First-principles data

We ran GGA-PBEsol on TiFe$_{3}$N$_{4}$ in I$\bar{4}$2m and found that its cell volume (16 atoms) is 155.7 Å³.

When AlAu$_{4}$Sc in F$\bar{4}$3m is calculated with HSE, the cell volume is 454.2 Å³ and the number of formula units Z is 4.

When Ga$_{3}$RuNb$_{2}$ in P6$_{3}$/mmc is calculated with r²SCAN, the cell volume (Z = 2) is 183.0 Å³ and the volume per atom is 15.25 Å³.

When CsAlSe3 in Cc is calculated with HSE, the cell volume (Z = 4) is 698.2 Å³.

We ran MACE-MPA-0 (machine-learned potential) on AgNa$_{2}$LiO$_{2}$ in I4/mmm and found that its cell volume (12 atoms) is 187.2 Å³.

We ran r²SCAN on Re$_{2}$Ta$_{2}$Ba$_{3}$K$_{2}$O$_{13}$ in Cmcm and found that its cell volume (Z = 4) is 1214 Å³ and its volume per atom is 13.79 Å³.

When Ga$_{7}$Ba in P4/mmm is calculated with r²SCAN, the cell volume is 168.7 Å³ and the number of formula units Z is 1.

When Sr2Au in I4/mcm is calculated with PET-MAD-S 1.6 (machine-learned potential), the cell volume (Z = 4) is 430.3 Å³.

We ran BEEF-vdW on SnPd$_{2}$Ca in R$\bar{3}$m and found that its cell volume (hexagonal axes, Z = 3) is 258.7 Å³ and its volume per atom is 21.56 Å³.

When ZnTl$_{2}$GeS$_{4}$ in I$\bar{4}$2m is calculated with TPSSh, the cell volume (16 atoms) is 376.5 Å³.

When GaCuLa$_{6}$ in I4/mmm is calculated with r²SCAN, the cell volume (Z = 2) is 506.6 Å³.

When KNaS in Pnma is calculated with r²SCAN, the cell volume is 299.2 Å³ and the number of formula units Z is 4.

We ran r²SCAN+U on tavorite LiNiSO$_{4}$F and found that its cell volume (16 atoms) is 172.8 Å³.

We ran r²SCAN on AgLiGeO$_{2}$ in P1 and found that its cell volume is 845.2 Å³ and its number of atoms in the cell is 75.

When K8Os3Nb5O24 in Pm-3m is calculated with r²SCAN, the cell volume (Z = 1) is 495.6 Å³.

We ran MACE-MPA-0 (machine-learned potential) on Cu$_{4}$Pt in Immm and found that its cell volume is 128.2 Å³ and its number of atoms in the cell is 10.